formula & symmetry & method & peak figure of merit with electrons at 600 K for the lattice scaled from 300 K \\
\hline
Al$_{2}$GeTe & I$\bar{4}$2d & derived from AMSET without the carriers' screening of phonons (r²SCAN's bands fitted to HSE06's, with spin-orbit coupling), and from the phonons' Boltzmann equation (r²SCAN+rVV10) & 0.158 \\